Compound, Space group, System, Functional, Remark, Result
ZnSc₂GeN₄, I4̄, -, r²SCAN+D3(BJ)-ATM, -, average electronic part of the relative permittivity 6.073; long-wavelength refractive index n∞ averaged over polarisation directions 2.464; extraordinary minus ordinary refractive index -0.004
MnV(PO4)2(OH)2, P-1, -, r²SCAN+U, -, atomic volume 10.3 Å^3/atom
RbYSTe, R3m, -, HSE06 hybrid DFT, -, lowest q = 0 optical phonon frequency ν_opt (minus sign if imaginary) 67.06 cm-1
Ru₃AgNiRh, Amm2, -, r2SCAN meta-GGA, -, atomic volume 13.9 Å^3/atom
Janus SnSeS, P3m1, -, r²SCAN+SOC, "The undoped crystal's own electrons and holes change the coefficient by 10 μV/K or more up to 10¹⁸ per cm³ at 900 K, and the second set's often at heavier doping and lower temperature too. Those values hang on the gap, and on giving electrons and holes the same relaxation time. r2SCAN usually makes a gap too narrow. HSE06 gives these bands a gap of 1.48 eV", "S (undoped, 600 K) -571 μV/K; S (undoped, 900 K) -423 μV/K"
AgYSeS, R3̄m, -, r2SCAN meta-GGA, -, in-plane (ab) electron effective mass 0.40 m₀; electron effective mass along [001] 0.38 m₀
ilmenite-type TiZnO₃, -, -, r²SCAN+rVV10, -, energy separation to the next conduction band at the CBM 0.39 eV; minimum splitting between the top two valence bands near the VBM 0.00 eV; lowest hole effective mass in any crystal direction 1.68 m₀; maximum eigenvalue of the hole effective-mass tensor 1.78 m₀; absolute VBM offset between spin channels 0.00 eV; VB1–VB2 splitting at the VBM 0.59 eV
Re3Bi on amorphous ZrO2, -, -, r²SCAN with HSE06 band edges, a learned potential made the glass; doubtful, hole barrier height 3.483 eV
ScCuSrSe₃, P2₁/m, -, r2SCAN meta-GGA, -, modulus of the copper nuclear quadrupole coupling e²Qq/h 6.13 MHz; highest ν_NQR(Cu) 3.16 MHz; scandium electric field gradient (Vzz) -1.06 ×10²¹ V/m²; electric field gradient asymmetry η at the scandium nucleus 0.46; modulus of the scandium nuclear quadrupole coupling e²Qq/h 5.66 MHz; highest ν_NQR(Sc) 1.19 MHz
InSm₃S₆(100) surface, Pnnm, "outermost layer half a plane of S, subsurface S, from the bulk band edges", HSE06 hybrid DFT, 4f levels left out, surface EA 4.63 eV
PtO2, P63mc, +2% biaxial strain in the (0001) plane, evGW@r²SCAN, -, theoretical direct band gap 3.541 eV
UCaCsCl₆, P3̄1c, -, r²SCAN+U shifted to the HSE06 gap, -, n(E ⊥ c) at 589 nm 1.64; nc(589 nm) 1.62
Y5Te, -, "(110) film, about 13 Å thick", DFT (PBEsol), -, a 5.345 Å; lattice constant b 12.34 Å; mean nearest-neighbour distance 3.231 Å; separation of the outermost nuclei along the surface normal 11.24 Å
In₃Co₂Nb₃, P6̄2m, -, r2SCAN meta-GGA, -, "near-Fermi-level density of states (DOS, window half-width ≈ 0.2 eV) 0.382 states/eV per atom; spin polarization P close to the Fermi level 2.75 %; highest spin moment of any atom 1.270 Bohr magnetons"
Au₂PtY, I4/mmm, -, r2SCAN meta-GGA, -, Y 4d contribution to N(EF) in states per eV per Y atom 0.38; Pt 5d contribution to N(EF) in states per eV per Pt atom 0.16; Au 5d contribution to N(EF) in states per eV per Au atom 0.10
In₄TaTi₅, P4/mmm, -, r2SCAN meta-GGA, -, number of electrons in occupied 5p states per In atom 2.5; occupied In 5p band centre relative to EF -3.20 eV